At the r2SCAN+rVV10 level, strontium hypophosphite (C2/c, monoclinic) shows a hole mass along the b-axis of 2.4 m_e, a m_h* along [10−1] of 3.5 m_e and a hole eff. mass (21° from ab-plane normal) of 8.5 m_e.
At the r2SCAN+U level, Mg₂VWO₆ (P2₁/c, monoclinic) shows a hole mass along the b-axis of 2.2 m_e, a hole effective mass at 4° from the a axis of 2.8 m_e and a hole eff. mass (4° from ab-plane normal) of 12 m_e.
According to r2SCAN+U+rVV10, KLi₂TiCl₆ (P-1, triclinic) has a m_h* along [1−10] of 3.9 m_e and a hole effective mass along a direction 3° from [110] of 34 m_e.
At the r2SCAN+rVV10 level, RaGa₂Po₄ (I422, tetragonal) shows a m_h* (ab plane) of 0.92 m_e and an effective mass of holes in the c direction of 0.13 m_e.
According to r2SCAN+rVV10, Be₂(BO₃)(OH)·H₂O (Cc, monoclinic) has a hole effective mass along a direction 5° from [101] of 5.0 m_e, a hole mass along the b-axis of 6.2 m_e and a hole effective mass along a direction 12° from [10−1] of 43 m_e.
According to r2SCAN+rVV10, Ba₂Sr₂Bi₂O (I4/mmm, tetragonal) has a m_h* (ab plane) of 0.19 m_e and an effective mass of holes in the c direction of 4.1 m_e.
At the r2SCAN meta-GGA level, Na₆MnS₄ (P6₃mc, hexagonal) shows a m_h* (ab plane) of 8.0 m_e and an effective mass of holes in the c direction of 9.1 m_e.
At the r2SCAN meta-GGA level, Ca₂MgF₆ (P4₂/mnm, tetragonal) shows a m_h* (ab plane) of 5.5 m_e and an effective mass of holes in the c direction of 5.5 m_e.